Simulation summary

Task: estimate the GFN1-xTB (tight binding) result for In3GaP4 (R3m).
Answer: cell volume V (hexagonal axes) 607.7 Å³ and number of formula units Z 3

Task: estimate the LDA result for AgGaGeSe4 (I-4).
Answer: cell volume V (Z = 2) 328.4 Å³